Calculated properties

r2SCAN+rVV10 run on RbPdScCl6 (P312, No. 149) finished: conventional cell volume = 263.0 Å³, number of formula units Z = 1, volume per atom = 29.22 Å³
PET-MAD-S 1.6 (machine-learned potential) run on YCu4Al8 (I4/mmm, No. 139) finished: conventional cell volume = 388.1 Å³, number of atoms in the cell = 26
vdW-DF3-opt2 run on Ru2As3Bi (Pm, No. 6) finished: conventional cell volume = 112.8 Å³, number of formula units Z = 1
DFT (r2SCAN) run on KMgIrCl6 (P312) finished: conventional cell volume (9 atoms) = 239.3 Å³
DFT-LDA run on ZnZr3 (P63/mmc) finished: conventional cell volume = 152.7 Å³, number of formula units Z = 2
r2SCAN+rVV10 run on Sc4P3S (Cmmm, No. 65) finished: conventional cell volume (Z = 2) = 293.9 Å³
SevenNet-0 (machine-learned potential) run on Ca2ZrO2Se2 (I4/mmm, No. 139) finished: conventional cell volume (Z = 2) = 273.1 Å³, volume per atom = 19.50 Å³
DFT (PBEsol) run on CsMoSO6 (P312, No. 149) (remark: doubtful) finished: conventional cell volume (Z = 1) = 140.1 Å³
DFT (PBEsol) run on Hf3ZrRh2 (P4/mmm, No. 123) finished: conventional cell volume = 110.5 Å³, number of formula units Z = 1, volume per atom = 18.42 Å³
DFT (r2SCAN) run on Sr2TiS8O28 (P21/c, No. 14) finished: conventional cell volume = 1138 Å³, number of formula units Z = 2
HISS run on WCuSe2 (P63mc, No. 186) finished: conventional cell volume = 143.6 Å³, number of atoms in the cell = 8
DFT (PBEsol) run on Sc2MoN2O2 (P-6m2, No. 187) finished: conventional cell volume = 83.38 Å³, number of formula units Z = 1, volume per atom = 11.91 Å³
hybrid DFT (HSE06) run on In3Al2SbAs4 (R3m, No. 160) finished: conventional cell volume (hexagonal axes) = 821.7 Å³, number of atoms in the cell = 30
DFT (r2SCAN) run on Hf9Ta7N24 (R3, No. 146) finished: conventional cell volume (hexagonal axes, Z = 3) = 1465 Å³
WC run on K2CdF6 (Fm-3m) finished: conventional cell volume = 587.6 Å³, number of formula units Z = 4
DFT (PBEsol) run on La2TiN2Se2 (I4/mmm, No. 139) finished: conventional cell volume (Z = 2) = 254.2 Å³
HSE06+D3(BJ) run on InAl2Se3 (C2/m, No. 12) finished: conventional cell volume = 606.3 Å³, number of atoms in the cell = 24
DFT (PBEsol) run on ZnAl2Se4 (zinc aluminum selenide) (I-42m, No. 121) finished: conventional cell volume (14 atoms) = 327.9 Å³
DFT (r2SCAN) run on BeAg2SiTe4 (I-4, No. 82) finished: conventional cell volume (Z = 2) = 448.9 Å³, volume per atom = 28.06 Å³
DFT (r2SCAN) run on CaAu3Si (P4/nmm, No. 129) finished: conventional cell volume (10 atoms) = 203.8 Å³
HSE06+D3 run on Cu2Ga2SeS3 (C2, No. 5) finished: conventional cell volume (16 atoms) = 302.4 Å³
DFT (r2SCAN) run on ScMgNb2Al3 (P-6m2, No. 187) finished: conventional cell volume (7 atoms) = 125.0 Å³, volume per atom = 17.86 Å³
B3LYP run on ilmenite sodium metabismuthate finished: conventional cell volume (hexagonal axes) = 444.9 Å³, number of atoms in the cell = 30
CHGNet 0.3.0 (machine-learned potential) run on VNbO4 (Cmmm, No. 65) finished: conventional cell volume (Z = 2) = 138.8 Å³
r2SCAN+D3 run on BiTeI (P3m1) finished: conventional cell volume = 115.8 Å³, number of atoms in the cell = 3
DFT (r2SCAN) run on Ni5GaAl2 (Cmmm, No. 65) finished: conventional cell volume (16 atoms) = 181.9 Å³
DFT (r2SCAN) run on antifluorite diberyllium carbide finished: conventional cell volume = 80.64 Å³, number of atoms in the cell = 12
PET-OMat-S (machine-learned potential) run on Nb8Cu (I4/mmm, No. 139) finished: conventional cell volume = 319.2 Å³, number of formula units Z = 2
r2SCAN+rVV10 run on YbSc2ZrS6 (C2/m) finished: conventional cell volume = 447.4 Å³, number of formula units Z = 2, volume per atom = 22.37 Å³
DFT (PBE) run on In7BAs8 (Pmm2, No. 25) finished: conventional cell volume (Z = 1) = 445.8 Å³, volume per atom = 27.86 Å³
r2SCAN+rVV10 run on RbNa3Pa4S12 (Im-3) finished: conventional cell volume = 1029 Å³, number of formula units Z = 2
r2SCAN+rVV10 run on Tl4PbTe3 (I4/mcm, No. 140) finished: conventional cell volume (32 atoms) = 1034 Å³